Computed values

Rb2TiBrCl5 (I4mm) by DFT-PBEsol → unit-cell volume 501.0 Å³, number of formula units Z 2
HfBi2PbO6 (#146) by hybrid DFT (HSE06) → unit-cell volume (hexagonal axes, 30 atoms) 485.2 Å³
LaLu2NbO7 (Cmcm) by DFT-PBEsol → unit-cell volume 573.4 Å³, number of atoms in the cell 44, volume per atom 13.03 Å³
ordered GaSe0.75S0.25 (#156) by rev-vdW-DF2 → unit-cell volume (8 atoms) 193.6 Å³, volume per atom 24.20 Å³
Tl4ZrTe4 (R-3) by r2SCAN+rVV10 → unit-cell volume (hexagonal axes) 2650 Å³, number of atoms in the cell 81, volume per atom 32.72 Å³
Bi2Ru (#58) by r2SCAN+rVV10+SOC → unit-cell volume (Z = 2) 142.9 Å³, volume per atom 23.81 Å³
Zr2SrBaO6 (#121) by DFT (r2SCAN) → unit-cell volume 287.8 Å³, number of atoms in the cell 20
AlMgSi (#62) by DFT (r2SCAN) → unit-cell volume (Z = 4) 210.1 Å³
AsSe2 (#5) by optB86b-vdW → unit-cell volume (Z = 8) 602.2 Å³
C (#227) by r2SCAN+D3(BJ)-ATM → unit-cell volume (8 atoms) 44.95 Å³
K2TiMoO6 (P4/mmm) by PET-OMat-S (machine-learned potential) → unit-cell volume 124.1 Å³, number of atoms in the cell 10, volume per atom 12.41 Å³
ZnAgSr2 (#38) by DFT (r2SCAN) → unit-cell volume 253.2 Å³, number of formula units Z 2
CaBe2P2 (P-3m1) by r2SCAN+rVV10 → unit-cell volume 79.78 Å³, number of formula units Z 1
AuPt7Sb16 (#2) by r2SCAN+rVV10 → unit-cell volume (48 atoms) 1101 Å³
Mg2LaSi2 (#164) by DFT (r2SCAN) → unit-cell volume (Z = 1) 123.5 Å³
ZnScGe (#189) by PET-OMat-S (machine-learned potential) → unit-cell volume (Z = 3) 160.3 Å³, volume per atom 17.82 Å³